Simulation summary

Compound; Space group; Case; Functional; Remark; Result
monoclinic MgAg8Sn2; C2/m, No. 12; -; SevenNet-l3i5 (machine-learned potential); -; "shear modulus (Hill average) 12.20 GPa; Young's modulus (Hill average) 34.82 GPa; Poisson's ratio (Hill average) 0.427; longitudinal speed of sound in a polycrystal 3.300 km/s; transverse speed of sound in a polycrystal 1.177 km/s; elastic Debye temperature 148.5 K"
trigonal Cs3KCa2F9; P-3m1, No. 164; -; DFT-r2SCAN; -; states at the Fermi level 0.99 per eV per atom
trigonal CdRuTeO6; P-31c, No. 163; -; DFT-r2SCAN; -; "field gradient Vzz (Cd) 2.84 ×10²¹ V/m²; field gradient's asymmetry (Cd) 0.97; field gradient Vzz (Ru) 14.3 ×10²¹ V/m²; field gradient's asymmetry (Ru) 0.03; quadrupole coupling size (Ru) 159 MHz; highest NQR line (Ru) 47.6 MHz"
rhombohedral HfZr2S3Se3; R3, No. 146; -; r²SCAN+D3(BJ); -; "lattice constant a 6.429 Å; lattice constant c 18.07 Å; density 5.347 g/cm³; mean distance to the nearest neighbour 2.583 Å"
tetragonal USbSe(100) surface; P4/nmm, No. 129; thickness t = 6.1 Å; DFT-HSE06; doubtful: differences from other cells or methods may come from unequal k-meshes, smearings or other settings; largest spin moment on one atom 2.392 μB
monoclinic Ba2Al2O5; C2/m, No. 12; -; DFT-PBEsol; -; "lowest optical phonon at the zone centre (negative if imaginary) 72.41 cm⁻¹; mean electronic relative permittivity 3.875; mean lattice thermal conductivity at 300 K 3.417 W/(m K); mean lattice thermal conductivity at 300 K with a single isotope of each element 3.423 W/(m K); long-wavelength refractive index (mean over directions) 1.968"
monoclinic LaYO2(O2); Cm, No. 8; -; DFT-r2SCAN; -; highest polar longitudinal frequency 856 cm-1
orthorhombic Y2RhAuIn4; Amm2, No. 38; -; DFT-r2SCAN; -; "field gradient Vzz (Rh) 4.00 ×10²¹ V/m²; field gradient's asymmetry (Rh) 0.53"